- La2Rh7P4 [Pmn21]: r²SCAN volume of the unit cell 419.9 Å³, number of atoms in the cell 26